crystal & space group & theory & result \\
\hline
La₄AgN₂ & Cmcm & r2SCAN & energy above hull (E$_{hull}$) 94 meV per atom; E$_{coh}$ per atom 4.91 eV atom⁻¹; N(E$_{F}$) 0.65 per eV per atom; unrenormalized Sommerfeld coefficient γ$_{0}$ 10.71 mJ/(mol K²); density 6.79 g/cm³ \\
FeCo$_{4}$Al$_{5}$ & P4/mmm, tetragonal & r2SCAN & energy above hull (E$_{hull}$) 7 meV per atom; E$_{coh}$ per atom 4.62 eV atom⁻¹; N(E$_{F}$) 0.20 per eV per atom; unrenormalized Sommerfeld coefficient γ$_{0}$ 4.8 mJ/(mol K²); density 6.10 g/cm³ \\
DyAgSn & P6$_{3}$mc, hexagonal & r2SCAN & heat capacity at 50 K and constant volume 36.9 J/(mol K); heat capacity at 100 K and constant volume 60.6 J/(mol K); heat capacity at 200 K and constant volume 70.8 J/(mol K); heat capacity at 298 K and constant volume 72.9 J/(mol K); heat capacity at 600 K and constant volume 74.4 J/(mol K); heat capacity at 1000 K and constant volume 74.7 J/(mol K) \\
SrRhSn & P4/nmm, tetragonal & r²SCAN+rVV10 & energy above hull (E$_{hull}$) 17 meV per atom; E$_{coh}$ per atom 4.43 eV atom⁻¹; N(E$_{F}$) 0.66 per eV per atom; unrenormalized Sommerfeld coefficient γ$_{0}$ 4.65 mJ/(mol K²); density 6.74 g/cm³; formation energy with SOC -0.681 eV atom⁻¹ \\